## Ag2 Mn1 Se4 Sn1 (I4̄2m, no. 121)
hybrid DFT (HSE06) results
cell volume: 439.5 Å³
number of formula units Z: 2
volume per atom: 27.47 Å³

## K2(AsF6)F2 (C2/m)
DFT (r2SCAN) results
cell volume (Z = 2): 373.3 Å³